Computed values

Compound  Symmetry  Functional  Remark  Result
Mn2VOF5  #1  r²SCAN+U  -  magnetic moment per formula unit 0.00 μB
Bi2TeS2  #160  HSE06+D3  -  net moment 0.00 μB per formula unit
LaCo2Cu3  #191  DFT (PBE)  -  total magnetic moment 1.90 μB/formula unit
SiO2  Fd-3m  r²SCAN0  -  magnetic moment per formula unit 0.00 μB
lithium niobate-type MgTiO3  -  DFT (PBEsol)  -  magnetic moment 0.00 μB/formula unit
IrAsTe  #198  r2SCAN meta-GGA  -  magnetic moment 0.00 μB/formula unit
Bi2Se3  #62  HSE06+D3  -  magnetic moment per formula unit 0.00 μB
Mn9CoPt2  #164  HSE06 hybrid DFT  not the ground state; doubtful: the run may have ended in a false, metastable or unconverged electronic or spin state  magnetic moment 13.32 μB/formula unit
FePtCu2  #119  DFT (PBEsol)  -  total magnetic moment 3.34 μB/formula unit
VSn2Pt2Se10  P-3m1  rev-vdW-DF2  another spin order may be lower  total spin moment 1.20 μB/formula unit
MnCuP  #70  r²SCAN+rVV10  -  magnetic moment 0.00 μB/formula unit
chalcopyrite LiInS2  -  r2SCAN meta-GGA  -  total spin moment 0.00 μB per formula unit
PdSi2O5  Pnma  HSE06 hybrid DFT  -  net moment per formula unit 0.00 μB
NaTlNpF6  #163  r²SCAN+U  -  total spin moment 3.00 μB per formula unit
2H-VS2  -  vdW-DF  other calculations of this phase find no net moment  magnetic moment per formula unit 0.81 μB
Cd2CrOsO6  #146  r2SCAN meta-GGA  -  total magnetic moment per formula unit 0.00 μB